Within DFT (PBE), Ca3In in Fm-3m is found to have a cell volume V of 525.3 Å³ and a number of formula units Z of 4.

Y<sub>2</sub>Cu<sub>6</sub>B in Fm-3m was studied in HSEsol, where its conventional cell volume equals 531.1 Å³, its number of atoms in the cell equals 36 and its volume per atom equals 14.75 Å³.

RbMn<sub>4</sub>SbP<sub>2</sub> in P4mm was studied in r2SCAN+rVV10, where its unit-cell volume (8 atoms) equals 175.0 Å³.

Within DFT (PBEsol), Na<sub>2</sub>TaNbO<sub>6</sub> in R-3 is found to have a unit cell volume (hexagonal axes) of 355.8 Å³ and a number of formula units Z of 3.

Within PBE+D4, Sr in Im-3m is found to have a unit-cell volume (2 atoms) of 111.5 Å³.

SnGe<sub>5</sub> in P3m1 was studied in DFT (PBE), where its unit-cell volume (6 atoms) equals 155.7 Å³.

Within DFT (PBEsol), NbAs<sub>6</sub>O<sub>12</sub> in R-3 is found to have a conventional cell volume (hexagonal axes, Z = 3) of 811.0 Å³ and a volume per atom of 14.23 Å³.

ordered PbMo<sub>0.5</sub>W<sub>0.5</sub>O<sub>4</sub> in I-4 was studied in hybrid DFT (HSE06), where its unit cell volume (24 atoms) equals 365.2 Å³ and its volume per atom equals 15.21 Å³.

In<sub>2</sub>AlSe<sub>4</sub> in I-4 was studied in DFT (PBEsol), where its unit cell volume (Z = 2) equals 395.1 Å³.

Sb2S2Se in R3m was studied in HSE06+D3(BJ), where its unit cell volume (hexagonal axes) equals 355.4 Å³ and its number of atoms in the cell equals 15.

Within SCAN, MoAg in Cmmm is found to have a volume of the conventional unit cell of 64.04 Å³ and a number of formula units Z of 2.

Within rVV10, Zr<sub>2</sub>Sn<sub>2</sub>PtS<sub>10</sub> in P-3m1 is found to have a unit cell volume of 337.1 Å³ and a number of formula units Z of 1.

Within DFT (PBEsol), Sr<sub>2</sub>BiNbO<sub>6</sub> in C2/m is found to have a cell volume V (20 atoms) of 292.2 Å³.

La<sub>2</sub>CoCrO<sub>6</sub> in R-3 was studied in SevenNet-l3i5 (machine-learned potential), where its unit cell volume (hexagonal axes, 30 atoms) equals 365.2 Å³.

Y<sub>12</sub>Fe<sub>6</sub>Ge in Im-3 was studied in DFT (r2SCAN), where its conventional cell volume equals 932.9 Å³ and its number of atoms in the cell equals 38.

Within DFT (r2SCAN), YbPt2 in Fd-3m is found to have a unit-cell volume (Z = 8) of 434.8 Å³ and a volume per atom of 18.11 Å³.